Computed values

r²SCAN gives Na2LiTi3As3 (P63/mcm) a volumetric mass density of 4.45 g/cm3, an energy above the lowest-energy combination of other phases of 406 meV per atom, a cohesive energy (E_coh) of 3.39 eV/atom and a DOS(E_F) of 0.17 per eV per atom.

HSE predicts that Cu2MnS3 (Cmc21) has a theoretical single-spin-channel band gap of 3.21 eV.

r2SCAN+rVV10 gives PtSeS (P3m1) a volume per atom of 19.8 A^3/atom.

GGA-PBEsol gives Bi2GeO5 (Cmc21) a hole effective mass m_h* harmonically averaged over directions of 1.472 m_e.

r²SCAN gives Sr2CdTcO6 (P-1) a plasma frequency of 0.29 eV, a root-mean-square Fermi velocity of 0.74 ×10⁵ m/s, a product of resistivity and mean free path of 470 ×10⁻¹⁶ Ω m², a minimum plasma energy ħω_p of 0.25 eV, a largest principal value of ω_p of 0.32 eV and a ρλ product along the best axis of 398 ×10⁻¹⁶ Ω m².

r²SCAN predicts that Eu5Pt4 (Pnma) has a magnetic moment per atom of 3.90 μB per atom.

r2SCAN+SOC gives WVN (P2/m) a volume per atom of 11.2 A^3/atom.

r²SCAN predicts that NaSb3F10 (P63) has an average net Bader charge per Na atom of 0.92 e, an average net Bader charge per Sb atom of 2.25 e and an average net Bader charge per F atom of -0.77 e.

HSE gives In4Al2N5P (P3m1) a theoretical E_gap of 0.00 eV.

r2SCAN+rVV10 predicts that the (011) surface of PBr7 (Pnma) (ending in half a plane of Br over Br, Br, PBr, Br, Br, PBr, Br, Br, 2 Br and Br, from the bulk band edges) has a surface electron affinity of 4.63 eV.

r2SCAN+rVV10 gives AsSe2 (P21/c) a ΔH_f of -0.10 eV/atom.

HSE gives lanthanum substituting for calcium in CaAcAgTe3 (P21/m) a (0/+) donor level above the valence band of 1.45 eV and a donor ionization energy (0/+) of 0.03 eV.